DFT results

| formula | symmetry | functional | R(450 nm) [%] | R(550 nm) [%] | R(633 nm) [%] | R(650 nm) [%] |
|---|---|---|---|---|---|---|
| Sc3Ir3Ge2B | P-62m, No. 189 | r2SCAN | 40 | 51 | 56 | 58 |